Calculated properties

- VMoCoPt in Pmmm, no. 47: r²SCAN colour CIELAB (L*) 83, colour CIELAB (a*) 0.00, colour CIELAB (b*) 0.00, colour CIELAB (C*) 0.00
- YPd2Zn in Pmmn, no. 59: r²SCAN colour CIELAB (L*) 74, colour CIELAB (a*) 1, colour CIELAB (b*) 1, colour CIELAB (C*) 2
- Mg2Rh3Sb2 in R3m, no. 160: r²SCAN colour CIELAB (L*) 73, colour CIELAB (a*) 5, colour CIELAB (b*) 11, colour CIELAB (C*) 12
- Ca2Au3Ga2 in C2/m, no. 12: r²SCAN colour CIELAB (L*) 83, colour CIELAB (a*) -1, colour CIELAB (b*) 3, colour CIELAB (C*) 3
- HfZrNi4Al2 in P-6m2: r²SCAN colour CIELAB (L*) 72, colour CIELAB (a*) 0.00, colour CIELAB (b*) -5, colour CIELAB (C*) 5
- SmSbTe in P4/nmm, no. 129: r2SCAN+rVV10 colour CIELAB (L*) 63, colour CIELAB (a*) 7, colour CIELAB (b*) -11, colour CIELAB (C*) 13
- Y2NiIr2 in C2/c, no. 15: r²SCAN colour CIELAB (L*) 78, colour CIELAB (a*) -1, colour CIELAB (b*) 3, colour CIELAB (C*) 4
- La7Ag in Fm-3m, no. 225: r²SCAN colour CIELAB (L*) 89, colour CIELAB (a*) -2, colour CIELAB (b*) 1, colour CIELAB (C*) 2
- LaMg3Zn2 in C2/m: r²SCAN colour CIELAB (L*) 84, colour CIELAB (a*) -2, colour CIELAB (b*) 6, colour CIELAB (C*) 6
- ScPt2Zn in Pmmn: r²SCAN colour CIELAB (L*) 80, colour CIELAB (a*) 2, colour CIELAB (b*) 9, colour CIELAB (C*) 10
- Pd8Pt2Ge in C2/m, no. 12: r²SCAN colour CIELAB (L*) 86, colour CIELAB (a*) 1, colour CIELAB (b*) 4, colour CIELAB (C*) 4
- Sr3LaCu2O8 in Amm2: r²SCAN colour CIELAB (L*) 61, colour CIELAB (a*) 3, colour CIELAB (b*) 8, colour CIELAB (C*) 9
- Y6NiRh5 in Cmmm, no. 65: r²SCAN colour CIELAB (L*) 71, colour CIELAB (a*) 10, colour CIELAB (b*) 8, colour CIELAB (C*) 13
- Hf2PdH2 in I4/mmm: r²SCAN colour CIELAB (L*) 69, colour CIELAB (a*) 4, colour CIELAB (b*) 11, colour CIELAB (C*) 12
- PdRhTe in Pnma, no. 62: r²SCAN colour CIELAB (L*) 80, colour CIELAB (a*) -1, colour CIELAB (b*) 5, colour CIELAB (C*) 5
- CaB12 in Fm-3m, no. 225: r²SCAN colour CIELAB (L*) 66, colour CIELAB (a*) 2, colour CIELAB (b*) 1, colour CIELAB (C*) 2